Formula & Symmetry & Theory & Remark & Result \\
\hline
CdZnSiO4 & Imma, orthorhombic & DFT (PBEsol) & - & volume of the conventional unit cell 307.4 Å³; number of formula units Z 4 \\
BaZnO2 & P3121 & r2SCAN meta-GGA & - & volume of the conventional unit cell (12 atoms) 202.0 Å³ \\
Zr2TiN & Immm, orthorhombic & r2SCAN meta-GGA & - & volume of the conventional unit cell (8 atoms) 135.4 Å³ \\
L11 PtCo & - & revTPSS & not the ground state & volume of the conventional unit cell (hexagonal axes) 78.40 Å³; number of formula units Z 3 \\
MnOsSi4 & P4/mmm, tetragonal & TM & - & volume of the conventional unit cell 81.30 Å³; number of formula units Z 1 \\
Zn2SnGeO6 & R3, rhombohedral & HSE06 hybrid DFT & - & volume of the conventional unit cell (hexagonal axes) 311.3 Å³; number of formula units Z 3; volume per atom 10.38 Å³ \\
Hf3ZrN4 & Imm2, orthorhombic & DFT-LDA & - & volume of the conventional unit cell 179.9 Å³; number of formula units Z 2 \\
CrWPt8Pd2 & Fmmm & HSE06 hybrid DFT & - & volume of the conventional unit cell 720.6 Å³; number of formula units Z 4 \\
Rb3U2PuTe6 & C2/m, monoclinic & r2SCAN+rVV10 & - & volume of the conventional unit cell (Z = 2) 930.2 Å³ \\
Sr2V3O8(OH) & P2_1/m, monoclinic & r2SCAN+U & - & volume of the conventional unit cell 378.9 Å³; number of atoms in the cell 30; volume per atom 12.63 Å³ \\
CaV2O6 & C2/m, monoclinic & DFT (PBE) & - & volume of the conventional unit cell (18 atoms) 282.2 Å³ \\
Al4NAs3 & Amm2 & mBEEF & - & volume of the conventional unit cell 305.9 Å³; number of formula units Z 2; volume per atom 19.12 Å³ \\
HgZn3S2Te2 & P3m1, trigonal & DFT (PBEsol) & - & volume of the conventional unit cell 199.4 Å³; number of formula units Z 1 \\
MgMnPt2 & I4/mmm, tetragonal & r2SCAN meta-GGA & - & volume of the conventional unit cell 121.1 Å³; number of atoms in the cell 8; volume per atom 15.14 Å³ \\
FeIr3 & Imm2 & r2SCAN meta-GGA & - & volume of the conventional unit cell (Z = 2) 110.6 Å³; volume per atom 13.82 Å³ \\
3R-CaSi2 & - & r2SCAN meta-GGA & - & volume of the conventional unit cell (hexagonal axes, 9 atoms) 201.7 Å³ \\
B2NP & P-4m2 & DFT (PBEsol) & - & volume of the conventional unit cell (Z = 1) 34.43 Å³ \\
wurtzite ZnSe & - & r2SCAN-L & - & volume of the conventional unit cell 91.61 Å³; number of atoms in the cell 4 \\
ZrV2N3 & I4/mmm & r2SCAN meta-GGA & - & volume of the conventional unit cell 120.5 Å³; number of formula units Z 2; volume per atom 10.04 Å³ \\
ScInTe3 & R-3m & r2SCAN+rVV10 & - & volume of the conventional unit cell (hexagonal axes) 1009 Å³; number of formula units Z 6; volume per atom 33.62 Å³ \\
Pd & Im-3m & DFT (PBE) & - & volume of the conventional unit cell 30.84 Å³; number of atoms in the cell 2 \\
HfVO4 & P2_1/c, monoclinic & r2SCAN+U & - & volume of the conventional unit cell 262.1 Å³; number of formula units Z 4; volume per atom 10.92 Å³ \\
Zn2GeSiSb3P & P1, triclinic & PET-OMAD-S (machine-learned potential) & - & volume of the conventional unit cell 201.2 Å³; number of atoms in the cell 8; volume per atom 25.15 Å³ \\
Fe2SnGe & Fm-3m, cubic & mBEEF & - & volume of the conventional unit cell 210.4 Å³; number of formula units Z 4 \\